Calculations on trigonal HfTi3Nb2N6 (P3m1, no. 156) with PBEsol yield a unit cell volume (12 atoms) of 120.8 Å³. With SevenNet-l3i5 (machine-learned potential), we obtain for MgHgO2 (P3m1) a unit cell volume of 61.07 Å³ and a number of formula units Z of 1. With LDA, we obtain for BaZrN2 (P4/nmm) a unit cell volume (Z = 2) of 139.0 Å³ and a volume per atom of 17.38 Å³. With r2SCAN, we obtain for triclinic Au3Ge2Sb2 (P-1, no. 2) a unit cell volume (Z = 1) of 151.8 Å³. With r2SCAN, we obtain for tetragonal Sr2ZnSnN2 (P4mm, no. 99) a unit cell volume (6 atoms) of 116.8 Å³ and a volume per atom of 19.47 Å³. With N12, we obtain for Ti2WPd (P4/mmm) a unit cell volume (4 atoms) of 61.90 Å³ and a volume per atom of 15.48 Å³. Calculations on monoclinic SrCaCd4P4 (C2/m, no. 12) with PET-OMAD-S (machine-learned potential) yield a unit cell volume of 448.3 Å³ and a number of formula units Z of 2. Calculations on rhombohedral Ni5Te2O12 (R-3, no. 148) with r2SCAN+U yield a unit cell volume (hexagonal axes, 57 atoms) of 587.1 Å³. Calculations on cubic TiGe (F-43m, no. 216) with PBEsol yield a unit cell volume (8 atoms) of 191.2 Å³ and a volume per atom of 23.90 Å³. With r2SCAN, we obtain for orthorhombic Cs4CdZnO4 (P21212, no. 18) a unit cell volume of 463.4 Å³, a number of atoms in the cell of 20 and a volume per atom of 23.17 Å³. With r2SCAN, we obtain for orthorhombic SrNbO3 a unit cell volume of 261.6 Å³ and a number of formula units Z of 4. Calculations on zinc telluride with bond-order (force field) yield a unit cell volume (8 atoms) of 219.1 Å³.